First-principles data

triclinic C₁₂H₂₀ in P1̄ by r2SCAN+rVV10 -> unit cell volume 229.1 Å³, number of atoms in the cell 32
triclinic C₁₀H₇NO₂ in P1̄ by r2SCAN+rVV10 -> unit cell volume 381.6 Å³, number of atoms in the cell 40